First-principles data

formula	space group	functional	⟨q$_{Bader}$⟩(La) [e]	⟨q$_{Bader}$⟩(Ga) [e]	⟨q$_{Bader}$⟩(As) [e]	⟨q$_{Bader}$⟩(Se) [e]
GaLa$_{4}$AsSe$_{2}$	P2/m, no. 10	r2SCAN+rVV10	1.56	-1.67	-1.75	-1.41